First-principles data

We ran r2SCAN+rVV10 on an ultrathin sheet of MgCaP2Se6 (R3) (thickness of 2 layers) and found that its cleaving energy is 0.2 J m-2.
We ran r2SCAN+U on TaCo2Sr3O9 (C2) and found that its magnitude of e²qQ/h at the Ta site is 235 MHz and its highest-frequency Ta NQR line is 46.3 MHz.
We ran HSE06 hybrid DFT on NiAg4 (C2/m) (remark: doubtful) and found that its magnetization M is 0.2 μB per atom.
We ran DFT (PBEsol) on Pb2Cs4Cl4IBr3 (Amm2) and found that its 589 nm reflectivity is 14.18 %, its index of refraction n for 589 nm light is 2.208, its optical extinction coefficient at a wavelength of 589 nm is 0.001 and its index of refraction n for 193 nm light is 1.828.
We ran LDA+SOC on CdSnS2 (P-3m1) (in the SnHgS2 lattice) and found that its DOS near E_F (about ±0.2 eV) is 0.193 states/eV per atom and its average band velocity magnitude at E_F is 4.086 10⁵ m/s.
When LuY3B4 (Cm) (-1.6% equibiaxial strain in (001)) is calculated with r2SCAN meta-GGA, the atomic volume is 18 A^3/atom.
We ran TASK on SrBaGe (F-43m) and found that its computed E_g (direct) is 0.811 eV.
We ran r2SCAN meta-GGA on W2BaTeO9 (P2_1) and found that its Pugh's ratio B/G is 1.81, its speed of longitudinal sound waves is 3.98 km s⁻¹, its S-wave velocity V_S is 2.24 km s⁻¹, its mean sound speed is 2.50 km s⁻¹, its θ_Debye is 307 K and its theoretical minimum κ_L is 0.81 W/m·K.